Computed values

r2SCAN run on lead titanium tantalum oxide Pb4Ti2Ta2O13 (Imm2) finished: hole eff. mass (a direction) = 0.97 mₑ, effective mass of holes in the c direction = 3.5 mₑ, hole effective mass along the b axis = 5.7 mₑ
r2SCAN run on Na2BaSiO4 (I-42m) finished: m_h (∥ ab) = 5.4 mₑ, effective mass of holes in the c direction = 3.8 mₑ
r2SCAN run on SbO2F (Cc) finished: hole effective mass at 12° from the c axis = 4.0 mₑ, m_h at 12° to the (100) plane normal = 8.1 mₑ, hole effective mass along the b axis = 10 mₑ
r2SCAN run on InF2 (C2/m) finished: hole band mass in a direction inclined at 3° to [100] = 2.0 mₑ, hole effective mass along the b axis = 2.2 mₑ, m* of holes at 3° from the normal to (001) = 11 mₑ
r2SCAN run on sodium yttrium cadmium fluoride NaYCdF6 (P3) finished: m_h (∥ ab) = 20 mₑ, effective mass of holes in the c direction = 5.2 mₑ
r2SCAN run on rubidium beryllium rhodium fluoride RbBe2RhF8 (R-3m) finished: m_h (∥ ab) = 6.7 mₑ
r2SCAN+U+rVV10 run on potassium calcium manganese bromide KCaMnBr5 (C2/c) finished: m*_h (11° off [101]) = 1.8 mₑ, m*_h (6° off [10−1]) = 5.9 mₑ
r2SCAN run on RuAsTe (P21/c) finished: hole band mass in a direction inclined at 2° to [100] = 0.40 mₑ, hole effective mass along the b axis = 0.89 mₑ, m* of holes at 2° from the normal to (001) = 1.4 mₑ
r2SCAN run on calcium scandium protactinium nitride Ca2ScPaN4 (P2/m) finished: hole band mass in a direction inclined at 9° to [100] = 0.62 mₑ, hole effective mass along the b axis = 1.3 mₑ, m* of holes at 9° from the normal to (001) = 3.0 mₑ
r2SCAN run on calcium tantalum oxide Ca4Ta2O9 (Pbcn) finished: hole effective mass along the b axis = 7.0 mₑ, hole eff. mass (a direction) = 23 mₑ, effective mass of holes in the c direction = 30 mₑ
r2SCAN+rVV10 run on In3PTe3 (Pmn21) finished: hole eff. mass (a direction) = 0.21 mₑ, effective mass of holes in the c direction = 0.95 mₑ
r2SCAN+rVV10 run on C30H32N6NiO4P2S4 (P-1) finished: hole eff. mass (a direction) = 4.8 mₑ
r2SCAN run on Li2Ca2Si2O7 (P6122) finished: m_h (∥ ab) = 7.0 mₑ
r2SCAN+rVV10 run on CsYGe2Cl8 (P-1) finished: m*_h (7° off [110]) = 1.8 mₑ, m*_h (8° off [1−10]) = 5.9 mₑ, m* of holes at 6° from the normal to (001) = 8.6 mₑ
r2SCAN+rVV10 run on Na10Se4S (I4/m) finished: m_h (∥ ab) = 3.0 mₑ, effective mass of holes in the c direction = 2.8 mₑ
r2SCAN+rVV10 run on cesium potassium silver phosphide CsK3Ag2P2 (Pm) finished: hole effective mass along the b axis = 4.5 mₑ, m_h at 15° to the (100) plane normal = 5.2 mₑ, hole effective mass at 15° from the c axis = 8.4 mₑ
r2SCAN run on Dion–Jacobson layered perovskite RbNaCa2Nb4O13 finished: m_h (∥ ab) = 2.4 mₑ
r2SCAN run on lithium lead plutonium sulfide Li2Pb3PuS6 (C2/m) finished: m*_h (10° off [101]) = 0.42 mₑ, m*_h (11° off [10−1]) = 1.1 mₑ, hole effective mass along the b axis = 2.2 mₑ
r2SCAN+U run on BaMn(PO4)2 (C2/m) finished: hole effective mass along the b axis = 1.3 mₑ, hole effective mass at 37° from the c axis = 3.0 mₑ, m_h at 37° to the (100) plane normal = 15 mₑ
r2SCAN run on GaS2BrO8 (C2/m) finished: m*_h (4° off [101]) = 1.7 mₑ, hole effective mass along the b axis = 3.8 mₑ, m*_h (7° off [10−1]) = 43 mₑ
r2SCAN+U+rVV10 run on Na2MoBr6 (R-3) finished: m_h (∥ ab) = 2.7 mₑ, effective mass of holes in the c direction = 2.0 mₑ
r2SCAN run on RbNaTeO4 (P63) finished: m_h (∥ ab) = 28 mₑ, effective mass of holes in the c direction = 4.9 mₑ
r2SCAN+rVV10 run on cesium lithium thallium chloride CsLiTlCl3 (P21/m) finished: hole effective mass along the b axis = 4.7 mₑ, m*_h (15° off [101]) = 5.3 mₑ, m*_h (17° off [10−1]) = 27 mₑ
r2SCAN+rVV10 run on PaOSeCl (R3m) finished: m_h (∥ ab) = 1.6 mₑ, effective mass of holes in the c direction = 4.7 mₑ